We ran r²SCAN on SSe₂Y₂ (Cmcm, No. 63) (at 600 K) and found that its force from third-order IFCs as % of that from second-order IFCs at classical thermal displacements is 24, its percentage contribution of four-phonon processes to the scattering of heat-carrying phonons is 23 and its coherence contribution to lattice thermal conductivity in percent is 19.
When Br₂PdTe (P1̄, No. 2) is calculated with r²SCAN+rVV10, the electron affinity of the monolayer is 5.36 eV, the layer thickness between outermost atomic planes is 6.82 angstrom, the bulk interlayer spacing is 7.81 angstrom and the distance of closest approach between atoms of different layers is 3.50 angstrom.
As measured, CaI2 (P-3m1) has a formation enthalpy of -1.855 eV/atom (298 K). We ran r²SCAN+D3 on CaI₂ (P3̄m1, No. 164) and found that its heat of formation is -1.87 eV/atom.
We ran r²SCAN+rVV10 on C₁₀H₁₈N₂O₅ (P2₁, No. 4) and found that its per-atom electron population of the occupied C(2p) states is 2.6, its occupied C 2p band center relative to the valence band maximum is -4.56 eV, its per-atom electron population of the occupied H(1s) states is 0.6, its occupied H 1s band center relative to the valence band maximum is -5.17 eV, its per-atom electron population of the occupied O(2p) states is 4.7 and its occupied O 2p band center relative to the valence band maximum is -2.93 eV.
When Al₃MoRh₂ (P4/mmm, No. 123) is calculated with r²SCAN, the total magnetic moment per atom is 0.11 μ_B/atom.
We ran HSE06 on CuGaGeTe₄ (I4̄, No. 82) and found that its V/N is 29.7 Å3/atom.
When the v_Mg defect in MgO₂Zn (Pmc2₁, No. 26) (in the growth that favours it most) is calculated with r²SCAN with HSE06 band edges, the defect formation energy at the valence band maximum (q = +2) is 3.17 eV, the defect formation energy at the valence band maximum (q = -1) is 5.55 eV and the defect formation energy at the valence band maximum (q = -2) is 7.82 eV.
When Ag₅Pt (P2/m, No. 10) is calculated with EAM (force field), the V/N is 16.3 Å3/atom.